## β-CuCNS (space group No. 160)
PBEsol results
calculated band gap: 2.10 eV
lab value: optical gap 3.6 eV (β, p-type, absorption edge at 345 nm, diffuse reflectance)